compound; space group; method; vibrational entropy at 50 K [J/(mol K)]; vibrational entropy at 100 K [J/(mol K)]; vibrational entropy at 200 K [J/(mol K)]; vibrational entropy at 298 K [J/(mol K)]; vibrational entropy at 600 K [J/(mol K)]; vibrational entropy at 1000 K [J/(mol K)]
rhombohedral OZr3; No. 167; DFT-r2SCAN; 6.8; 30.0; 74.8; 108.0; 173.6; 223.6
cubic Al3InP4; No. 215; DFT-r2SCAN; 13.6; 48.0; 122.4; 184.8; 311.2; 410.4
G-phase Ni16Si7Ta6; -; DFT-r2SCAN; 44; 194; 516; 757; 1232; 1595
double perovskite Ba2ScNbO6; Fm-3m; DFT-r2SCAN; 16; 62; 156; 231; 387; 510
BaSrAuBi; F-43m; r²SCAN+rVV10; 61.6; 118.8; 184.8; 224.0; 293.2; 344.0
Na3FeO3; P21/c; r²SCAN+U; 8.4; 39.2; 107.1; 161.0; 270.9; 357.7
In(TeO3)F; P21/c; r²SCAN+rVV10; 13.2; 40.8; 94.8; 138.0; 229.8; 303.0
Ru7IrO16; Immm; DFT-r2SCAN; 12; 62; 211; 358; 703; 991
monoclinic FLiO3S; No. 12; r²SCAN+rVV10; 15.6; 40.8; 82.8; 117.6; 197.4; 266.4
orthorhombic Hf(SO4)2·4H2O; No. 70; r²SCAN+rVV10; 23; 78; 193; 297; 550; 780
C2HK5N4; P4/ncc; r²SCAN+rVV10; 32; 108; 229; 314; 486; 626
monoclinic Ba2Li3N4Nb; No. 15; DFT-r2SCAN; 26; 74; 163; 236; 388; 510
rhombohedral AgBiS8Y4; No. 160; r²SCAN+rVV10; 63; 168; 346; 469; 704; 881
pseudobrookite-type FeO5Ti2; -; r²SCAN+U; 5.6; 28.8; 88.0; 141.6; 260.0; 356.8
tetragonal AlCu2GaTe4; No. 82; r²SCAN+rVV10; 47.2; 122.4; 233.6; 307.2; 442.4; 544.0
orthorhombic Mg14MnO16Zn; No. 47; r²SCAN+U; 6; 54; 259; 467; 947; 1334